According to AM05, LiAgSr2As2 (space group P-4m2) (remark: doubtful: it includes the strain energy of another functional's geometry) has a ΔH_mix relative to LiSrAs (P4/nmm) and AgSrAs (P4/nmm) of -19.23 meV atom⁻¹.